DFT results

Within PBEsol, tetragonal Ti2NbRu3 [P4/mmm] is found to have a unit cell volume of 87.29 Å³ and a number of atoms in the cell of 6.